Calculated properties

With r2SCAN, we obtain for the O–O complex (O_i–O_i) in cubic O3Y2 (Ia-3, no. 206) an ε(+/2+) − Ev of -0.33 eV, an ε(0/+) − Ev of 0.29 eV and an ε(2−/0) − Ev of 1.09 eV.
With r2SCAN, we obtain for La5In (Cmmm) a volume-normalized absorption cross section of a small nanosphere in water (400–700 nm) of 17 μm²/μm³ and a volume-normalized absorption cross section of a small nanosphere in water (700–1350 nm) of 3.2 μm²/μm³.
With PBEsol+DMFT, we obtain for intermetallic NiInSn (F-43m, no. 216) a largest persistent d-electron local moment in the paramagnet of 0.041 μ_B, a largest unscreened (instantaneous) d-shell local moment of 0.943 μ_B and a quasi-particle mass in units of the bare band mass of 1.107.
Calculations on the barium sulfide BaS2 (C2/c, no. 15) (at 300 K) with r2SCAN+rVV10 yield a lattice thermal conductivity along the a axis within a single 100 nm grain of 2.0 W m-1 K-1, a single-grain lattice thermal conductivity κl (b axis, 100 nm grain) of 2.5 W m-1 K-1 and a c-axis κph within one 100 nm crystallite of 2.3 W m-1 K-1.
Calculations on P2/c InNbO4(110) on R3m GeTe(11-20) with r2SCAN+rVV10 yield an ideal work of separation (W_sep) of 0.78 J/m², a shortest interatomic distance across the interface of 1.85 Å and an interfacial dipole of -0.07 eV.
With HSE06, we obtain for AgNa2PS4 (Pmn21, no. 31) a calculated minimum direct band gap of 3.04 eV and a calculated band gap in the presence of spin-orbit coupling of 3.03 eV.
With HSE06, we obtain for ordered Mg0.5Zn0.5S (P-4m2, no. 115) a calculated minimum direct band gap of 3.76 eV, a density of 2.99 g/cc and a formation energy with respect to competing phases of 22 meV/atom.
Calculations on O vacancy in Y2MoO3(SeO3)3 (P-1) (site 2i at 0.04 0.19 0.39) with r2SCAN with HSE06 band edges (remark: further charges may be stable) yield a zero-phonon transition energy for hole capture by the q = 0 defect of 2.14 eV, a relaxation energy for hole capture in charge state 0 of 0.86 eV, a mean phonon energy Eph for capture of a hole by the 0 charge state of 65 meV, a lower bound on the electron–phonon coupling strength (Huang–Rhys S) for hole capture at defect charge 0 of 13.3, a classical nonradiative hole-trapping barrier (defect charge 0 before capture) of 0.47 eV and a PL band maximum ħω_max for radiative capture of a VBM hole in charge state 0 of 1.27 eV.
With r2SCAN+rVV10 with HSE06 band edges, we obtain for F replacing S (F_S) in AsInS3 (Cmc21, no. 36) (site 4a at 0 0.41 0.32, in the growth that favours it most) a midgap formation energy of 0.46 eV.
Calculations on 99Ru Mössbauer spectroscopy of intermetallic RuCuZn3 (Cmcm, no. 63) with r2SCAN yield a Ru isomer shift δ (vs. Ru metal) of -0.60 mm/s and a quadrupolar coupling constant at the Ru nucleus of 0.01 mm/s.
With PBEsol, we obtain for Pr4N3 (R-3m) a modulus of rigidity (G) of 29 GPa and an E-modulus of 79 GPa.
With r2SCAN, we obtain for the tin phosphide SnP3 (R-3m, no. 166) a mean Bader basin volume V_Bader of Sn of 21.2 Å3 and a mean Bader basin volume V_Bader of P of 21.3 Å3.